r²SCAN+U+rVV10 shifted to the HSE06 gap run on Co(NO3)2·2H2O in P21/c finished: refractive index at long wavelengths = 1.68, electronic permittivity = 2.82, refractive index at 589 nm = 1.71, birefringence at long wavelengths = 0.236, birefringence at 589 nm = 0.253, Abbe number = 32
r²SCAN with spin–orbit coupling run on Cu₂ZrS₃ in C2/m, No. 12, mobile electrons (remark: The undoped crystal's own electrons and holes change the coefficient by 10 μV/K or more up to 10¹⁸ per cm³ at 600 K and up to 10¹⁹ at 900 K, and the second set's often at heavier doping and lower temperature too. Those values hang on the gap, and on giving electrons and holes the same relaxation time. r2SCAN usually makes a gap too narrow) finished: Seebeck coefficient at 900 K (doping 1e+18 per cm³) = -230 μV/K, Seebeck coefficient at 900 K (doping 1e+19 per cm³) = -374 μV/K, Seebeck coefficient at 900 K (doping 1e+20 per cm³) = -253 μV/K, Seebeck coefficient at 900 K (doping 1e+21 per cm³) = -78 μV/K
DFT (r2SCAN) run on CsC₄O₂N₂H₃S in C2/m, No. 12 finished: electron mass (at 12° from c) = 2.6 m_e, electron mass (at 12° from the normal to the bc plane) = 9.4 m_e, electron mass (along b) = 15 m_e
DFT (r2SCAN) run on LaMgPd₂P₂ in P3̄m1, No. 164 finished: absorption of a small sphere in water (400 to 700 nm) = 16 μm²/μm³, absorption of a small sphere in water (700 to 1350 nm) = 12 μm²/μm³
DFT (r2SCAN) run on Cu6GaAl in P-6m2 finished: nearest neighbours (Cu–Cu) = 2.56 Å, nearest neighbours (Cu–Al) = 2.58 Å, nearest neighbours (Cu–Ga) = 2.58 Å
rMGGAC run on BeP₂ in C2/c, No. 15, substitutional Rh impurity at the P site (Rh_P) (site 1 of 5), 1 out of 16 finished: calculated widest gap near the Fermi level = 1.050 eV, calculated gap between filled and empty levels = 1.050 eV
HSEsol run on ThNAt in P4/nmm, No. 129 finished: calculated widest gap near the Fermi level = 3.504 eV, calculated gap between filled and empty levels = 3.504 eV
DFT (r2SCAN) run on BaMg2In in Cmcm finished: shear modulus = 18.0 GPa, Young's modulus = 45.0 GPa, Poisson ratio = 0.25, density = 3.87 g/cm³, hydrostatic bulk modulus = 29.6 GPa, universal anisotropy index = 0.49